| compound | space group | functional | result |
|---|---|---|---|
| In4PN2Sb | P-4m2 | r²SCAN | lowest zone-centre optic mode frequency (negative when imaginary) 36.03 cm^-1 |
| ScNbGe | I4/mmm | r²SCAN | ωp 3.18 eV; root-mean-square Fermi velocity 3.08 ×10⁵ m/s; product of resistivity and mean free path 16.9 ×10⁻¹⁶ Ω m²; lowest Drude plasma frequency 2.08 eV; highest plasma frequency ωp in any direction 3.61 eV; ρ × λ (best axis) 13.2 ×10⁻¹⁶ Ω m² |